Calculated properties

Crystal & Space group & Theory & Result \\
\hline
ZrSi5C6 & P3m1 & DFT-PBEsol & cell volume 134.6 Å³; number of atoms in the cell 12 \\
WIrNi2 & I4/mmm & DFT-r2SCAN & cell volume (Z = 2) 101.6 Å³; volume per atom 12.70 Å³ \\
BePO2N & Cc & DFT-r2SCAN & conventional cell volume 203.4 Å³; number of formula units Z 4; volume per atom 10.17 Å³ \\
TaRu4Al3 & Pmmm & DFT-r2SCAN & unit cell volume (Z = 1) 111.5 Å³ \\
MgHfS3 & R-3 & r2SCAN+D3 & unit cell volume (hexagonal axes, Z = 6) 615.3 Å³ \\
BaMg2LaCo & P4/mmm & DFT-r2SCAN & unit cell volume 143.6 Å³; number of formula units Z 1; volume per atom 28.73 Å³ \\
MgRh5 & R32 & mBEEF & unit cell volume (hexagonal axes) 248.0 Å³; number of formula units Z 3 \\
CsNaAuBi & Ama2 & DFT-r2SCAN & volume of the unit cell (16 atoms) 625.2 Å³ \\
ordered Pt5In0.5Ga0.5 & C2/m & OFR2 & unit cell volume 367.7 Å³; number of atoms in the cell 24 \\
Hf4ZrTiN4O6 & Cm & DFT-PBEsol & unit cell volume (32 atoms) 428.7 Å³ \\
KGa3 & I-4m2 & DFT-r2SCAN & unit cell volume (Z = 6) 571.4 Å³ \\
SnAs & I4/mmm & DFT-PBE & volume of the conventional unit cell 97.91 Å³; number of atoms in the cell 4; volume per atom 24.48 Å³ \\
MgScAlO4 & P2/m & DFT-r2SCAN & volume of the unit cell 150.1 Å³; number of formula units Z 2 \\
Cd2SSe & Pmn2_1 & DFT (LDA) & unit cell volume 204.3 Å³; number of formula units Z 2 \\
L21 ScNi2Al & - & revTPSS & cell volume 214.4 Å³; number of formula units Z 4 \\
Mn3Si & Fm-3m & rev-vdW-DF2 & cell volume V 174.6 Å³; number of atoms in the cell 16 \\
CaAl2Ge2 & P-3m1 & PET-OMat-S (machine-learned potential) & unit cell volume 109.7 Å³; number of formula units Z 1; volume per atom 21.94 Å³ \\
BaV10S16 & P-1 & DFT-r2SCAN & cell volume (27 atoms) 506.5 Å³ \\
CaCu3Zn2 & Amm2 & DFT-r2SCAN & unit-cell volume (12 atoms) 187.3 Å³ \\
CsPmMgTe3 & P2_1/m & r2SCAN+rVV10 & volume of the unit cell 478.4 Å³; number of formula units Z 2 \\
Mn3O5F & C2/m & r2SCAN+U & volume of the conventional unit cell (36 atoms) 352.8 Å³ \\
Hf2ZrTi3N6 & C2/m & PET-MAD-S 1.6 (machine-learned potential) & volume of the unit cell (24 atoms) 256.6 Å³ \\
PtPdGe2 & Pmn21 & DFT-PBEsol & unit cell volume 128.1 Å³; number of atoms in the cell 8; volume per atom 16.01 Å³ \\
Sr2Ni3O8 & R-3m & r2SCAN+rVV10 & conventional cell volume (hexagonal axes) 470.0 Å³; number of formula units Z 3 \\